Simulation summary

DFT-LDA run on VRu₂Si (space group Fm-3m, No. 225), at 10 GPa (remark: not the ground state) finished: minimum optical phonon frequency ω_min at the Γ point (imaginary modes negative) = 246.7 cm-1
DFT (PBEsol) run on Ru₄NiGe₅ (space group C2/m, No. 12) finished: minimum optical phonon frequency ω_min at the Γ point (imaginary modes negative) = 86.63 cm-1
MACE-MPA-0 (machine-learned potential) run on Ni₂AgZn (space group P4/mmm, No. 123) (remark: doubtful: it relaxed to a cell whose proportions differ from the given one's by over 8%) finished: minimum optical phonon frequency ω_min at the Γ point (imaginary modes negative) = 105.5 cm-1
PET-OMat-S+D3(BJ) (machine-learned potential) run on Sb₂Ga₂S₅Se (space group C2, No. 5) finished: minimum optical phonon frequency ω_min at the Γ point (imaginary modes negative) = 32.11 cm-1
r2SCAN+D3(BJ) run on Ba₂SnS₄ (space group Ama2, No. 40) finished: minimum optical phonon frequency ω_min at the Γ point (imaginary modes negative) = 41.97 cm-1, average ε∞ = 4.692, long-wavelength index of refraction (isotropic average) = 2.166
PET-OMAD-S (machine-learned potential) run on LaY₂NC₂ (space group P-3m1, No. 164), biaxially strained by +1% in the (0001) plane finished: minimum optical phonon frequency ω_min at the Γ point (imaginary modes negative) = 79.62 cm-1
DFT (PBEsol) run on Nb₂Pd₃ (space group Immm, No. 71), -3% [010] uniaxial strain finished: minimum optical phonon frequency ω_min at the Γ point (imaginary modes negative) = 97.87 cm-1
PET-OMat-S (machine-learned potential) run on K₄MgAsP (space group R3m, No. 160) finished: minimum optical phonon frequency ω_min at the Γ point (imaginary modes negative) = 48.81 cm-1
optB88-vdW run on Sr₂SeI₂ (space group P-3m1, No. 164) finished: minimum optical phonon frequency ω_min at the Γ point (imaginary modes negative) = 46.81 cm-1
DFT (PBEsol) run on RbHI2 (space group I4/mcm), on the lattice of CsHI2 finished: minimum optical phonon frequency ω_min at the Γ point (imaginary modes negative) = 21.45 cm-1, average ε∞ = 3.231, long-wavelength index of refraction (isotropic average) = 1.797, birefringence Δn (ne − no) = -0.267
MACE-MPA-0 (machine-learned potential) run on L10 manganese aluminum finished: minimum optical phonon frequency ω_min at the Γ point (imaginary modes negative) = 247.5 cm-1
r2SCAN meta-GGA run on NbRh₂Hg (space group I4/mmm, No. 139), biaxially strained by +1% in the (001) plane finished: minimum optical phonon frequency ω_min at the Γ point (imaginary modes negative) = 94.75 cm-1
DFT (PBEsol) run on ScIrGa₂ (space group Cmcm, No. 63), -1.5% [010] uniaxial strain finished: minimum optical phonon frequency ω_min at the Γ point (imaginary modes negative) = 70.00 cm-1
DFT (PBEsol) run on ordered Hf₀.₂Zr₀.₈ (space group Immm, No. 71), biaxially strained by -1% in the (010) plane finished: minimum optical phonon frequency ω_min at the Γ point (imaginary modes negative) = 71.71 cm-1
PET-OMat-S (machine-learned potential) run on D022 VPt3 (space group I4/mmm), -0.75% uniaxial strain along [110] finished: minimum optical phonon frequency ω_min at the Γ point (imaginary modes negative) = 100.6 cm-1
HSE06 hybrid DFT run on Sr₂HfO₄ (space group Pbam, No. 55), biaxially strained by -3% in the (001) plane finished: minimum optical phonon frequency ω_min at the Γ point (imaginary modes negative) = 62.15 cm-1
DFT (PBEsol) run on Cu3Au-type Pt₃Sn, biaxially strained by -0.5% in the (111) plane finished: minimum optical phonon frequency ω_min at the Γ point (imaginary modes negative) = 89.56 cm-1
DFT (PBEsol) run on HfAl₅ (space group Cmmm, No. 65), -1% [001] uniaxial strain finished: minimum optical phonon frequency ω_min at the Γ point (imaginary modes negative) = 144.8 cm-1
DFT (PBEsol) run on Cu2InGaTe4 (space group I-42m), +1.5% biaxial strain in the (001) plane, other dimensions held finished: minimum optical phonon frequency ω_min at the Γ point (imaginary modes negative) = 50.87 cm-1
r2SCAN meta-GGA run on RuCu8 (space group I4/mmm), at 12 GPa finished: minimum optical phonon frequency ω_min at the Γ point (imaginary modes negative) = 156.4 cm-1
r2SCAN meta-GGA run on NbPtCu₄ (space group F-43m, No. 216), biaxially strained by -0.8% in the (110) plane finished: minimum optical phonon frequency ω_min at the Γ point (imaginary modes negative) = 101.9 cm-1
PET-OMAD-S+D3(BJ) (machine-learned potential) run on SnBrI₃ (space group P2₁, No. 4), at 1 GPa finished: minimum optical phonon frequency ω_min at the Γ point (imaginary modes negative) = 16.28 cm-1
HSE06+D3(BJ) run on Cu₂VS₄ (space group P-42m, No. 111), biaxially strained by +2.4% in the (001) plane finished: minimum optical phonon frequency ω_min at the Γ point (imaginary modes negative) = 74.08 cm-1
r2SCAN meta-GGA run on MgZrIrIn (space group F-43m, No. 216), -3% [110] uniaxial strain finished: minimum optical phonon frequency ω_min at the Γ point (imaginary modes negative) = 125.6 cm-1, average ε∞ = 18.72, long-wavelength index of refraction (isotropic average) = 4.327
r2SCAN meta-GGA run on η-AuSn₄ (space group Ccce, No. 68), +1.6% [001] uniaxial strain finished: minimum optical phonon frequency ω_min at the Γ point (imaginary modes negative) = 30.42 cm-1
r2SCAN meta-GGA run on ScAgCuIn (space group F-43m, No. 216), biaxially strained by +1% in the (001) plane finished: minimum optical phonon frequency ω_min at the Γ point (imaginary modes negative) = 100.5 cm-1
DFT (PBEsol) run on NaInH₄ (space group Cmcm, No. 63) finished: minimum optical phonon frequency ω_min at the Γ point (imaginary modes negative) = 20.73 cm-1, average ε∞ = 3.359, long-wavelength index of refraction (isotropic average) = 1.833
DFT (PBEsol) run on Ti₄Zn (space group I4/mmm, No. 139) finished: minimum optical phonon frequency ω_min at the Γ point (imaginary modes negative) = 111.7 cm-1
HSEsol run on HfSc₃Co₂ (space group Fmm2, No. 42) finished: minimum optical phonon frequency ω_min at the Γ point (imaginary modes negative) = 109.4 cm-1
SevenNet-l3i5 (machine-learned potential) run on LiSrAs (space group P-6m2, No. 187) finished: minimum optical phonon frequency ω_min at the Γ point (imaginary modes negative) = 74.81 cm-1
r2SCAN meta-GGA run on epsilon-tricobalt nitride, biaxially strained by -2.25% in the (11-20) plane (remark: doubtful) finished: minimum optical phonon frequency ω_min at the Γ point (imaginary modes negative) = -60.67 cm-1
r2SCAN meta-GGA run on Ta3Ag (space group Pm-3n) finished: minimum optical phonon frequency ω_min at the Γ point (imaginary modes negative) = 73.26 cm-1